Formula & Symmetry & System & Functional & Result \\
\hline
Sc8MnFeCu6 & Fmmm & - & PBEsol+DMFT & largest lasting moment of a d shell in the paramagnet 2.951 μB; largest instantaneous moment of a d shell 3.212 μB \\
Co2Pd2Ni5 & - & thin (100)-oriented layer, approximately 10 Å thick, indexed in the ordered unit cell, with Pt on the outermost Co sites & PBEsol+DMFT & largest lasting moment of a d shell in the paramagnet 1.535 μB; largest instantaneous moment of a d shell 1.855 μB; mass enhancement of the quasiparticles 3.098 \\
NiPd4In & Cmmm & 3 GPa & PBEsol+DMFT & largest lasting moment of a d shell in the paramagnet 0.739 μB; largest instantaneous moment of a d shell 1.051 μB \\
TiVPtS6 & Cm & on the lattice of TiVPtSe6 & PBEsol+DMFT & largest lasting moment of a d shell in the paramagnet 1.063 μB; largest instantaneous moment of a d shell 1.951 μB; mass enhancement of the quasiparticles 1.961 \\
edgarite (Nb3FeS6) & - & neutral vacant niobium site (site 1 of 2), simulation box of 40 atoms & PBEsol+DMFT & largest lasting moment of a d shell in the paramagnet 2.709 μB; largest instantaneous moment of a d shell 2.900 μB \\
Ti3RuPt2Fe3Al3 & Imm2 & - & PBEsol+DMFT & largest lasting moment of a d shell in the paramagnet 0.469 μB; largest instantaneous moment of a d shell 1.711 μB; mass enhancement of the quasiparticles 1.628 \\
V3W5 & Im-3m & - & PBEsol+DMFT & largest lasting moment of a d shell in the paramagnet 0.072 μB; largest instantaneous moment of a d shell 1.779 μB; mass enhancement of the quasiparticles 1.090 \\
MgHf2Ti & P4/mmm & - & PBEsol+DMFT & largest lasting moment of a d shell in the paramagnet 0.116 μB; largest instantaneous moment of a d shell 1.620 μB; mass enhancement of the quasiparticles 1.034 \\
CoNiAg4 & P4/mmm & - & PBEsol+DMFT & largest lasting moment of a d shell in the paramagnet 1.812 μB; largest instantaneous moment of a d shell 1.928 μB \\
A15 Nb3Ge & Pm-3n & - & PBEsol+DMFT & largest lasting moment of a d shell in the paramagnet 0.161 μB; largest instantaneous moment of a d shell 1.730 μB; mass enhancement of the quasiparticles 1.119 \\
FeCo2Ga & Fm-3m & substitutional sodium impurity at the iron site, 1 out of 8 & PBEsol+DMFT & largest lasting moment of a d shell in the paramagnet 2.575 μB; largest instantaneous moment of a d shell 2.786 μB \\
iron(II) molybdate & F-43m & - & PBEsol+DMFT & largest lasting moment of a d shell in the paramagnet 3.754 μB; largest instantaneous moment of a d shell 3.796 μB \\
SrCuO2 & Cmcm & 15 GPa & PBEsol+DMFT & largest lasting moment of a d shell in the paramagnet 0.780 μB; largest instantaneous moment of a d shell 0.916 μB \\
MoRuIrO6 & P3m1 & - & PBEsol+DMFT & largest lasting moment of a d shell in the paramagnet 1.825 μB; largest instantaneous moment of a d shell 2.166 μB \\
Zr3Cr2N5 & C2/m & - & PBEsol+DMFT & largest lasting moment of a d shell in the paramagnet 2.276 μB; largest instantaneous moment of a d shell 2.704 μB \\
TaNbCo3Al3 & P4mm & substitutional gold impurity at the cobalt site (next to 4 Al, 4 Co and 4 Ta), 1 out of 12 & PBEsol+DMFT & largest lasting moment of a d shell in the paramagnet 0.495 μB; largest instantaneous moment of a d shell 1.757 μB \\
CuCrTe2 & R-3m & 4 GPa & PBEsol+DMFT & largest lasting moment of a d shell in the paramagnet 3.063 μB; largest instantaneous moment of a d shell 3.323 μB \\
Ru2Hf2C3 & C2/m & - & PBEsol+DMFT & largest lasting moment of a d shell in the paramagnet 0.098 μB; largest instantaneous moment of a d shell 1.552 μB; mass enhancement of the quasiparticles 1.087 \\
TiTaWAl & P4mm & - & PBEsol+DMFT & largest lasting moment of a d shell in the paramagnet 0.083 μB; largest instantaneous moment of a d shell 1.606 μB; mass enhancement of the quasiparticles 1.042 \\
palladium diselenide & Pa-3 & 6 GPa & PBEsol+DMFT & largest lasting moment of a d shell in the paramagnet 0.079 μB; largest instantaneous moment of a d shell 0.890 μB; mass enhancement of the quasiparticles 1.090 \\
Mg3Sc5MnSi6 & C2/m & dopants on mutually distant sites & PBEsol+DMFT & largest lasting moment of a d shell in the paramagnet 3.418 μB; largest instantaneous moment of a d shell 3.588 μB \\
Na2Mn3Cl8 & R-3m & substitutional iodine impurity at the chlorine site (3-fold site), 1 out of 16 & PBEsol+DMFT & largest lasting moment of a d shell in the paramagnet 4.877 μB; largest instantaneous moment of a d shell 4.889 μB \\
WMoIrAg & Pmma & - & PBEsol+DMFT & largest lasting moment of a d shell in the paramagnet 0.101 μB; largest instantaneous moment of a d shell 1.779 μB; mass enhancement of the quasiparticles 1.061 \\
MnHfAs2 & P-3m1 & substitutional phosphorus impurity at the arsenic site (next to 6 Hf), x_P = 6.25% & PBEsol+DMFT & largest lasting moment of a d shell in the paramagnet 3.117 μB; largest instantaneous moment of a d shell 3.360 μB \\